Simulation summary

We ran r2SCAN on a neutral vacant Cu site in CuMgZr$_4$ (P4/mmm, #123) (24-atom host supercell, chemical potentials taken from the elemental phases) and found that its formation energy E$_f$ is 1.05 eV.